First-principles data

| formula | symmetry | theory | remark | result |
|---|---|---|---|---|
| SnSi7Ge2 | Cm, monoclinic | PET-OMAD-S (machine-learned potential) | - | cell volume V 434.1 Å³; number of atoms in the cell 20 |
| MnNiP | P-62m | LDA | - | unit cell volume 95.58 Å³; number of formula units Z 3 |
| Mg3CdO4 | Cmmm, orthorhombic | HSE06 | - | unit-cell volume 165.1 Å³; number of formula units Z 2 |
| B2 ScCu | - | MACE-MPA-0 (machine-learned potential) | - | volume of the unit cell 34.68 Å³; number of formula units Z 1 |
| Ti7S8 | Amm2, orthorhombic | PBEsol | - | unit cell volume (30 atoms) 444.0 Å³ |
| TlMgSbCl6 | P312 | r2SCAN+rVV10 | - | cell volume V (9 atoms) 265.2 Å³ |
| Cu2ZnIn2Se5 | Cm, monoclinic | MACE-MPA-0+D3(BJ) (machine-learned potential) | - | conventional cell volume (20 atoms) 481.1 Å³ |
| CaMo2O6 | C2/m, monoclinic | PET-OMat-S (machine-learned potential) | doubtful: it relaxed to a cell whose proportions differ from the given one's by over 8% | unit cell volume 308.8 Å³; number of atoms in the cell 18 |
| Pb2Zn4S5Se | R3m | PBEsol | - | unit cell volume (hexagonal axes) 857.4 Å³; number of formula units Z 3 |
| NaRuBi2O6 | P2_1/c, monoclinic | PBEsol | not the ground state | cell volume V 264.2 Å³; number of formula units Z 2 |
| Ba2NiTiO6 | R-3m | r2SCAN+rVV10 | - | cell volume V (hexagonal axes) 757.2 Å³; number of formula units Z 6 |
| Co2PtNi2 | R3m, rhombohedral | PBEsol | - | unit cell volume (hexagonal axes) 174.5 Å³; number of formula units Z 3; volume per atom 11.63 Å³ |
| SnGe | P6_3/mmc, hexagonal | GFN1-xTB (tight binding) | doubtful: it relaxed to a cell whose proportions differ from the given one's by over 8% | unit cell volume 85.37 Å³; number of atoms in the cell 4 |
| MgIr2In | P4/mmm, tetragonal | vdW-DF2 | - | volume of the conventional unit cell 69.73 Å³; number of atoms in the cell 4 |
| TiNb3Cu2Al6 | R3m, rhombohedral | PBEsol | - | cell volume V (hexagonal axes) 535.5 Å³; number of formula units Z 3 |
| NaAlI4 | I-4, tetragonal | r2SCAN+D3(BJ) | doubtful: it relaxed to a cell whose proportions differ from the given one's by over 8% | unit-cell volume 530.6 Å³; number of formula units Z 2; volume per atom 44.22 Å³ |
| MgCd3S4 | C2/m, monoclinic | SevenNet-l3i5 (machine-learned potential) | - | volume of the conventional unit cell 323.2 Å³; number of formula units Z 2; volume per atom 20.20 Å³ |
| FeNiHgPb | P4mm, tetragonal | PET-OMat-S (machine-learned potential) | - | cell volume (Z = 1) 70.84 Å³ |
| 2H-SiC | P6_3mc, hexagonal | PET-OMAD-S (machine-learned potential) | - | conventional cell volume (Z = 2) 41.42 Å³ |
| NiRh6Ir | P4/mmm, tetragonal | r2SCAN | - | cell volume V (8 atoms) 107.8 Å³ |
| TiNi15Sn4 | P4/mmm | r2SCAN | - | volume of the unit cell 246.2 Å³; number of formula units Z 1; volume per atom 12.31 Å³ |
| Ca5Au2Sb | I4/mcm | r2SCAN | - | conventional cell volume 923.5 Å³; number of atoms in the cell 32; volume per atom 28.86 Å³ |
| UCr2 | Imma, orthorhombic | SevenNet-0 (machine-learned potential) | - | unit cell volume (12 atoms) 181.4 Å³ |
| ZrTa2Ni3Si6 | Immm, orthorhombic | PBE | - | unit cell volume (48 atoms) 658.6 Å³; volume per atom 13.72 Å³ |
| TlTaO3 | R-3 | PBE | - | cell volume V (hexagonal axes) 624.3 Å³; number of formula units Z 6 |
| As2TeSe2 | R3m, rhombohedral | r2SCAN+rVV10 | - | unit cell volume (hexagonal axes) 371.1 Å³; number of formula units Z 3 |
| Ba2Ga4Te3Se5 | Pm | HISS | - | unit cell volume 442.4 Å³; number of atoms in the cell 14; volume per atom 31.60 Å³ |
| As2TeSe6 | C2/m | r2SCAN+rVV10 | - | unit-cell volume 437.2 Å³; number of formula units Z 2 |
| Sr5Co | Pnma | r2SCAN | - | cell volume (Z = 4) 1122 Å³ |
| Mg6ZnCdO8 | Cm, monoclinic | MACE-MPA-0 (machine-learned potential) | - | volume of the unit cell 406.1 Å³; number of formula units Z 2; volume per atom 12.69 Å³ |
| TaMnPd6 | P4/mmm, tetragonal | PBEsol | - | unit cell volume 117.2 Å³; number of formula units Z 1; volume per atom 14.65 Å³ |
| LaNi2BiSb | P4/nmm, tetragonal | r2SCAN | - | cell volume V 211.8 Å³; number of atoms in the cell 10; volume per atom 21.18 Å³ |